Computed values

HoIr [Pm-3m, no. 221] by BLYP (remark: 4f moments left out) → m_spin(Ir) 0.00 Bohr magnetons
cubic perovskite barium iridate by vdW-DF-cx → m_spin(Ir) 0.00 Bohr magnetons